Calculated properties

USrCl6 [R-3, #148]
functional: r2SCAN+U
volume per atom: 31.8 A^3/atom

Li2NaSb [Fm-3m, #225], at a temperature of 300 K
functional: DFT (r2SCAN)
50% quantile of the κ_L-weighted phonon frequency distribution: 71 cm-1
90% quantile of the κ_L-weighted phonon frequency distribution: 109 cm-1

MoWV2C3 [Cm, #8]
functional: DFT (r2SCAN)
shear modulus μ: 172 GPa
Young's modulus (Y): 426 GPa
Poisson ratio (ν): 0.24
crystallographic density D_x: 9.39 g/cc
bulk modulus (K): 266 GPa
A^U: 0.19

RuTmBa2O6 [Fm-3m, #225]
functional: DFT (r2SCAN)
η of the EFG at O: 0.04
O NQCC (absolute value): 3.34 MHz
highest nuclear quadrupole resonance frequency of oxygen: 1.00 MHz

Au5AgPd2Ca2 [P4/mbm, #127]
functional: DFT (r2SCAN)
unscreened Drude plasma energy: 4.61 eV
minimum unscreened plasma energy over polarizations: 4.13 eV
−Re(ε)/Im(ε) at a wavelength of 633 nm: 0.52
solar absorptance α_s (opaque): 35 %
luminous transmittance T_lum for a 10 nm thin film: 39 %
spectral width of the indefinite-permittivity range: 0.00 eV

W2Ba3O9 [R-3m, #166]
functional: DFT (r2SCAN)
average Bader volume per Ba atom: 21.6 Å^3
average Bader volume per W atom: 8.8 Å^3
average Bader volume per O atom: 13.0 Å^3

La2SiO5 [C2/c, #15], substitutional N impurity at the O site, 8f position, fractional coordinates 0.12, 0.22, 0.31, synthesis conditions most favouring the defect
functional: r2SCAN with HSE06 band edges
E_f(q = 0, E_F = E_VBM): 2.20 eV
E_f(q = -1, E_F = E_VBM): 4.42 eV

amorphous 65Al2O3·24P2O5·11B2O3
functional: r2SCAN+rVV10
remark: a learned potential made the glass
mass density ρ_m: 2.75 g/cc

NbNaO2F2 [P21/c, #14], free holes
functional: HSE06 with spin–orbit coupling
remark: The holes are so heavy that they may hop rather than move in bands, which the calculation assumes
thermoelectric power at 300 K and a carrier density of 1e+18 cm⁻³: 783 μV/K
thermoelectric power at 300 K and a carrier density of 1e+19 cm⁻³: 585 μV/K
thermoelectric power at 300 K and a carrier density of 1e+20 cm⁻³: 386 μV/K
thermoelectric power at 300 K and a carrier density of 1e+21 cm⁻³: 187 μV/K

ordered GeTe0.25Se0.75 [R3m, #160]
functional: r2SCAN with spin–orbit coupling
remark: The undoped crystal's own electrons and holes change the coefficient by 10 μV/K or more up to 10¹⁸ per cm³ at 300 K, up to 10¹⁹ at 600 K and up to 10²⁰ at 900 K, and the second set's often at heavier doping and lower temperature too. Those values hang on the gap, and on giving electrons and holes the same relaxation time. r2SCAN usually makes a gap too narrow. HSE06 gives these bands a gap of 0.21 eV
undoped electrical conductivity over relaxation time along the a axis at 300 K: 0.13 ×10¹⁸ per Ω m s
undoped electrical conductivity over relaxation time along the a axis at 600 K: 1.2 ×10¹⁸ per Ω m s
undoped electrical conductivity over relaxation time along the a axis at 900 K: 3.6 ×10¹⁸ per Ω m s
intrinsic σ/τ along c at 300 K: 0.16 ×10¹⁸ per Ω m s
intrinsic σ/τ along c at 600 K: 1.4 ×10¹⁸ per Ω m s
intrinsic σ/τ along c at 900 K: 4.1 ×10¹⁸ per Ω m s

C32H32Br2N4Pd [P-1, #2]
functional: r2SCAN+rVV10
calculated bandgap energy: 2.50 eV

BaAsF5 [P-1, #2], at a temperature of 300 K
functional: DFT (r2SCAN)
lattice thermal conductivity: 1.1 W m⁻¹ K⁻¹
monoisotopic lattice thermal conductivity: 1.1 W m⁻¹ K⁻¹
lattice thermal conductivity including grain-boundary scattering (100 nm grains): 1.0 W m⁻¹ K⁻¹
lattice thermal diffusivity: 0.48 mm²/s
constant-volume volumetric heat capacity ρc_v: 2.29 MJ/(m³ K)
specific-heat-weighted anharmonic phonon linewidth in percent of frequency: 6.2

SrLaAuTe3 [Cmcm]
functional: r2SCAN+rVV10
average Bader volume per Sr atom: 20.8 Å^3
average Bader volume per La atom: 22.6 Å^3
average Bader volume per Au atom: 26.8 Å^3
average Bader volume per Te atom: 40.8 Å^3

C26H39Cl2N2O4Sc [C2]
functional: r2SCAN+rVV10
calculated bandgap energy: 3.25 eV

Ag5Mg [F-43m, #216]
functional: DFT (PBEsol)
wavenumber of the lowest-lying optical phonon at the Brillouin zone centre (negative if imaginary): -40.24 cm-1

Mg2BiSbO6 [R3, #146]
functional: DFT (r2SCAN)
energy above the ground-state hull: 48 meV/atom
crystal binding energy relative to isolated atoms: 4.59 eV atom⁻¹
crystallographic density D_x: 6.52 g/cc
formation energy with SOC: -2.003 eV atom⁻¹